{"formula": "Pd5IrLa6", "sg": "Immm, #71", "xc": "DFT-r2SCAN", "reflectance at a wavelength of 450 nm [%]": 49, "reflectance at a wavelength of 550 nm [%]": 52, "reflectance at a wavelength of 633 nm [%]": 48, "reflectance at a wavelength of 650 nm [%]": 48}
{"formula": "Al4Zn2Sr3", "sg": "P-6m2, #187", "xc": "DFT-r2SCAN", "reflectance at a wavelength of 450 nm [%]": 46, "reflectance at a wavelength of 550 nm [%]": 52, "reflectance at a wavelength of 633 nm [%]": 60, "reflectance at a wavelength of 650 nm [%]": 61}
{"formula": "Al2Ba3Ge3", "sg": "Cmcm, #63", "xc": "DFT-r2SCAN", "reflectance at a wavelength of 450 nm [%]": 50, "reflectance at a wavelength of 550 nm [%]": 48, "reflectance at a wavelength of 633 nm [%]": 48, "reflectance at a wavelength of 650 nm [%]": 47}
{"formula": "Pd6Ba2P3", "sg": "P-62m, #189", "xc": "DFT-r2SCAN", "reflectance at a wavelength of 450 nm [%]": 49, "reflectance at a wavelength of 550 nm [%]": 43, "reflectance at a wavelength of 633 nm [%]": 47, "reflectance at a wavelength of 650 nm [%]": 49}
{"formula": "In2RhCa3", "sg": "C2/c, #15", "xc": "DFT-r2SCAN", "reflectance at a wavelength of 450 nm [%]": 50, "reflectance at a wavelength of 550 nm [%]": 53, "reflectance at a wavelength of 633 nm [%]": 53, "reflectance at a wavelength of 650 nm [%]": 53}
{"formula": "ZnFe2V", "sg": "Fm-3m, #225", "xc": "DFT-r2SCAN", "reflectance at a wavelength of 450 nm [%]": 54, "reflectance at a wavelength of 550 nm [%]": 58, "reflectance at a wavelength of 633 nm [%]": 52, "reflectance at a wavelength of 650 nm [%]": 51}
{"formula": "CoFeTi4", "sg": "P4/mmm, #123", "xc": "DFT-r2SCAN", "reflectance at a wavelength of 450 nm [%]": 52, "reflectance at a wavelength of 550 nm [%]": 56, "reflectance at a wavelength of 633 nm [%]": 56, "reflectance at a wavelength of 650 nm [%]": 57}
{"formula": "Ga3Au5Sr2", "sg": "P-4m2, #115", "xc": "DFT-r2SCAN", "reflectance at a wavelength of 450 nm [%]": 54, "reflectance at a wavelength of 550 nm [%]": 64, "reflectance at a wavelength of 633 nm [%]": 68, "reflectance at a wavelength of 650 nm [%]": 68}